Simulation summary

rhombohedral AlCr2VS6 in R3, rhombohedral | r²SCAN shifted to the HSE06 gap | refractive index in the long-wavelength limit: 3.04 | high-frequency relative permittivity: 9.24 | index of refraction n for 589 nm light: 3.36 | long-wavelength birefringence: 0.096 | double refraction for 589 nm light: 0.358 | E_onset (direct absorption, α = 1/μm): 1.77 eV
cubic Hg3TeO6 in Ia-3, cubic | r²SCAN shifted to the HSE06 gap | refractive index in the long-wavelength limit: 2.06 | high-frequency relative permittivity: 4.26 | index of refraction n for 589 nm light: 2.13 | E_onset (direct absorption, α = 1/μm): 3.42 eV | theoretical absorption onset relative to the band gap: 0.87 eV | E_onset (direct absorption, α = 10/μm): 4.33 eV
tetragonal K2SCl4 in I4/mmm, tetragonal | r²SCAN+rVV10 shifted to the HSE06 gap | refractive index in the long-wavelength limit: 1.88 | high-frequency relative permittivity: 3.54 | index of refraction n for 589 nm light: 1.95 | long-wavelength birefringence: 0.459 | double refraction for 589 nm light: 0.539 | reciprocal dispersive power: 16
AgAuF4 in C2/c | r²SCAN+rVV10 shifted to the HSE06 gap | refractive index in the long-wavelength limit: 1.86 | high-frequency relative permittivity: 3.45 | index of refraction n for 589 nm light: 1.91 | long-wavelength birefringence: 0.208 | double refraction for 589 nm light: 0.262 | reciprocal dispersive power: 18
FeTi5(PO4)6 in P1 | r²SCAN+U shifted to the HSE06 gap | refractive index in the long-wavelength limit: 2.00 | high-frequency relative permittivity: 4.02 | index of refraction n for 589 nm light: 1.61 | long-wavelength birefringence: 0.453 | double refraction for 589 nm light: 0.629 | E_onset (direct absorption, α = 1/μm): 1.32 eV
monoclinic RbK2NpS4 in P2/m, monoclinic | r²SCAN+rVV10 shifted to the HSE06 gap | refractive index in the long-wavelength limit: 2.23 | high-frequency relative permittivity: 4.98 | index of refraction n for 589 nm light: 3.44 | long-wavelength birefringence: 0.325 | double refraction for 589 nm light: 2.429 | E_onset (direct absorption, α = 1/μm): 2.01 eV
monoclinic K2FeF5·H2O in C2/c, monoclinic | r²SCAN+U shifted to the HSE06 gap | refractive index in the long-wavelength limit: 1.45 | high-frequency relative permittivity: 2.10 | index of refraction n for 589 nm light: 1.46 | long-wavelength birefringence: 0.030 | double refraction for 589 nm light: 0.031 | reciprocal dispersive power: 57
trigonal NaSrYBr6 in P-31c, trigonal | r²SCAN+rVV10 shifted to the HSE06 gap | refractive index in the long-wavelength limit: 1.77 | high-frequency relative permittivity: 3.15 | index of refraction n for 589 nm light: 1.81 | long-wavelength birefringence: 0.017 | double refraction for 589 nm light: 0.018 | reciprocal dispersive power: 31
trigonal NaCaCeBr6 in P-31c, trigonal | r²SCAN+U shifted to the HSE06 gap | refractive index in the long-wavelength limit: 1.67 | high-frequency relative permittivity: 2.77 | index of refraction n for 589 nm light: 1.69 | long-wavelength birefringence: 0.021 | double refraction for 589 nm light: 0.022 | reciprocal dispersive power: 49
K4Fe2O5 in P21/c | r²SCAN+U shifted to the HSE06 gap | refractive index in the long-wavelength limit: 1.77 | high-frequency relative permittivity: 3.15 | index of refraction n for 589 nm light: 1.82 | long-wavelength birefringence: 0.041 | double refraction for 589 nm light: 0.048 | reciprocal dispersive power: 23
rhombohedral Li3BaReN3 in R-3, rhombohedral | r²SCAN shifted to the HSE06 gap | refractive index in the long-wavelength limit: 2.97 | high-frequency relative permittivity: 8.84 | index of refraction n for 589 nm light: 2.74 | long-wavelength birefringence: 0.259 | double refraction for 589 nm light: 0.526 | E_onset (direct absorption, α = 1/μm): 1.58 eV
tetragonal Al2GeTe4 in I-4, tetragonal | r²SCAN+rVV10 shifted to the HSE06 gap | refractive index in the long-wavelength limit: 3.06 | high-frequency relative permittivity: 9.35 | index of refraction n for 589 nm light: 3.42 | long-wavelength birefringence: 0.261 | double refraction for 589 nm light: 0.672 | E_onset (direct absorption, α = 1/μm): 1.88 eV